{"formula": "Fe6Ge5", "sg": "C2/m", "xc": "r2SCAN", "net moment [μB per atom]": 1.1}
{"formula": "AlB2-type CrB2", "sg": "P6/mmm", "xc": "r2SCAN", "net moment [μB per atom]": 0.7}
{"formula": "Be26CeLa", "sg": "F432", "xc": "r2SCAN", "net moment [μB per atom]": 0.0}
{"formula": "AuLaO3", "sg": "C2/m", "xc": "r2SCAN", "net moment [μB per atom]": 0.0}
{"formula": "Co2Pt", "sg": "P-3m1", "xc": "LDA", "net moment [μB per atom]": 1.2}
{"formula": "CoNi", "sg": "P4/nmm", "xc": "LDA", "net moment [μB per atom]": 1.1, "measured": "CoNi (Fm-3m): saturation moment per atom 1.2 μB (extrapolated to 0 K and infinite field, magnetic induction)"}
{"formula": "BaO12Ti6", "sg": "P-1", "xc": "r²SCAN+U", "net moment [μB per atom]": 0.1}
{"formula": "O12Sc6W", "sg": "R-3", "xc": "HSE06", "net moment [μB per atom]": 0.0}
{"formula": "Fe2MnPt", "sg": "I4/mmm", "xc": "r2SCAN", "remark": "not the ground state", "net moment [μB per atom]": 2.5}
{"formula": "NbSe3", "sg": "P21/m", "xc": "r²SCAN+rVV10", "net moment [μB per atom]": 0.0}
{"formula": "F6InMnV", "sg": "P312", "xc": "PBEsol", "net moment [μB per atom]": 0.8}
{"formula": "NiO6PuSr2", "sg": "P21/c", "xc": "r²SCAN+U", "net moment [μB per atom]": 0.4}
{"formula": "NiO3Se", "sg": "Pnma", "xc": "r²SCAN+U", "net moment [μB per atom]": 0.0}
{"formula": "CuHK2Mn2S4", "sg": "Cm", "xc": "r2SCAN", "net moment [μB per atom]": 0.0}
{"formula": "Eu4OSb2", "sg": "I4/mmm", "xc": "HSE06", "net moment [μB per atom]": 4.0}
{"formula": "GaLa3Zn2", "sg": "P4/mmm", "xc": "r2SCAN", "net moment [μB per atom]": 0.1}
{"formula": "Li4MnNp3Se8", "sg": "R-3m", "xc": "r2SCAN", "net moment [μB per atom]": 0.0}
{"formula": "Sc3Rh3FeCo2Cd3", "sg": "Imm2", "xc": "optB86b-vdW", "net moment [μB per atom]": 0.2}
{"formula": "Ru4Pt3", "sg": "I4/mmm", "xc": "r2SCAN", "net moment [μB per atom]": 0.0}
{"formula": "Al3La2Mn", "sg": "P63/mmc", "xc": "r2SCAN", "net moment [μB per atom]": 0.0}
{"formula": "GeS2", "sg": "Ibam", "xc": "HSE06+D3", "net moment [μB per atom]": 0.0}
{"formula": "LaCo2Zn", "sg": "R-3m", "xc": "r2SCAN", "net moment [μB per atom]": 0.0}
{"formula": "AsCrRu", "sg": "Pnma", "xc": "r2SCAN", "net moment [μB per atom]": 0.0}
{"formula": "AgCuHgSiTe4", "sg": "I-4", "xc": "r²SCAN+rVV10", "net moment [μB per atom]": 0.0}